First-principles data

1. TiN(100) (Fm3̄m)/BaZrO₃(100) (Pm3̄m): r2SCAN+rVV10 shortest distance across the interface 2.16 Å, dipole-induced potential shift at the interface 0.604 eV
2. Ti(0001) (P6₃/mmc)/GeSb₂Te₄(0001) (R3̄m): r2SCAN+rVV10 shortest distance across the interface 2.56 Å
3. NbP(101) (I4₁md)/SrBi₂O₄(100) (C2/m): r2SCAN+rVV10 shortest distance across the interface 1.81 Å, dipole-induced potential shift at the interface 1.86 eV
4. Im-3m Cr(110) on Im-3 IrP3(110): r2SCAN+rVV10 shortest distance across the interface 2.22 Å, dipole-induced potential shift at the interface 0.85 eV